Simulation summary

Q: What does MS0 give for rhombohedral Cs4CdIn2Cl12 (space group R-3m)?
A: The conventional cell volume (hexagonal axes) is 1759 Å³ and the number of atoms in the cell is 57.